PtGeO$_{4}$ in C2/m, monoclinic by r2SCAN+rVV10 -> ΔE$_{hull}$ 119 meV/atom, E$_{coh}$ 4.77 eV per atom, volumetric mass density 8.21 g/cm3, formation energy per atom including spin-orbit coupling -1.181 eV per atom
C$_{8}$H$_{6}$Cl$_{2}$Cu$_{2}$N$_{4}$ in P2$_{1}$/c, monoclinic by r2SCAN+rVV10 -> ΔE$_{hull}$ 297 meV/atom, E$_{coh}$ 4.83 eV per atom, volumetric mass density 2.38 g/cm3
CeTl$_{2}$Br$_{5}$ in Pnma, orthorhombic by r2SCAN+U -> ΔE$_{hull}$ 0.0 meV/atom, volumetric mass density 5.93 g/cm3
C$_{16}$H$_{13}$BrO$_{4}$ in P$\bar{1}$, triclinic by r2SCAN+rVV10 -> ΔE$_{hull}$ 237 meV/atom, E$_{coh}$ 5.11 eV per atom, volumetric mass density 1.75 g/cm3